Calculated properties

When BiAlCdSe (R3m, No. 160) is calculated with r²SCAN, the crystal density is 5.836 g/cm^3, the mean nearest-neighbor separation is 2.576 angstrom, the a is 4.429 angstrom, the cell parameter along the c axis is 21.48 angstrom and the mean Bi-site bond distance (CN = 4) is 2.751 angstrom.
We ran r²SCAN+rVV10 on amorphous germanium-antimony-tellurium (21 at.% Ge, 23 at.% Sb and 56 at.% Te) (remark: a learned potential made the glass) and found that its volumetric mass density is 5.74 g/cm^3.
We ran r²SCAN on PbPd (Cmcm, No. 63) and found that its crystal density is 11.78 g/cm^3, its mean nearest-neighbor separation is 2.812 angstrom, its a is 4.281 angstrom, its unit-cell parameter b is 7.411 angstrom, its cell parameter along the c axis is 5.573 angstrom and its mean Pb-site bond distance (CN = 6) is 2.837 angstrom.
We ran a learned potential on amorphous Mg/Ti-doped SiO₂ (17 cation % Mg and 7 cation % Ti) and found that its density (d) is 2.334 g/cm^3, its number density is 68.456 atoms/nm³ and its mean coordination of the cations is 4.135.
We ran r²SCAN+rVV10 on amorphous indium-germanium-selenium (12 at.% In, 16 at.% Ge and 72 at.% Se) (remark: a learned potential made the glass) and found that its volumetric mass density is 4.59 g/cm^3.
We ran r²SCAN+rVV10 on Al₃FeZnCu₂Te₈ (Cmm2, No. 35) and found that its crystal density is 5.28 g/cm^3, its energy relative to competing phases is 32 meV/atom and its atomisation energy per atom is 3.43 eV per atom.
We ran r²SCAN on ZrAl₂N₃ (Cmc2₁, No. 36) and found that its crystal density is 4.44 g/cm^3, its energy relative to competing phases is 274 meV/atom, its atomisation energy per atom is 6.00 eV per atom and its Fermi-level density of states is 0.22 per eV per atom.
When IrCo₃Zn₂S₈ (P-43m, No. 215) is calculated with r²SCAN, the crystal density is 5.52 g/cm^3, the energy relative to competing phases is 23 meV/atom and the atomisation energy per atom is 4.06 eV per atom.
When CuBa (P6₃/mmc, No. 194) is calculated with r²SCAN+rVV10, the crystal density is 4.79 g/cm^3, the energy relative to competing phases is -14 meV/atom, the atomisation energy per atom is 3.20 eV per atom and the Fermi-level density of states is 0.51 per eV per atom.
When a-(Al₀.₈₈La₀.₁₂)₂O₃ is calculated with r²SCAN+rVV10 (remark: a learned potential made the glass), the mass per unit volume is 3.650 g/cm^3, the E-modulus is 133.074 GPa, the average cation coordination is 4.825, the mean bond length is 1.930 angstrom and the energy of formation is -3.297 eV per atom.
We ran r²SCAN+U on NiBe₄O₅ (Pmn2₁, No. 31) and found that its crystal density is 3.94 g/cm^3 and its energy relative to competing phases is 30 meV/atom.
We ran r²SCAN on In₄B₉N₁₃ (P-3m1, No. 164) and found that its crystal density is 3.94 g/cm^3, its energy relative to competing phases is 99 meV/atom and its atomisation energy per atom is 5.79 eV per atom.
We ran r²SCAN on MoTi₃B₄ (Pm, No. 6) and found that its crystal density is 5.64 g/cm^3, its energy relative to competing phases is -2 meV/atom, its atomisation energy per atom is 6.44 eV per atom and its Fermi-level density of states is 0.39 per eV per atom.
We ran GGA-PBEsol on WTiB₂ (Pmc2₁, No. 26) and found that its crystal density is 10.39 g/cm^3, its energy relative to competing phases is 7 meV/atom and its Fermi-level density of states is 0.17 per eV per atom.
When GaTlO₃ (P6₃/mmc, No. 194) is calculated with r²SCAN, the crystal density is 8.72 g/cm^3 and the atomisation energy per atom is 4.09 eV per atom.
When Hg₇Cu₁₇Ge₇PS₃₂ (P-42m, No. 111) is calculated with r²SCANh, the crystal density is 5.38 g/cm^3.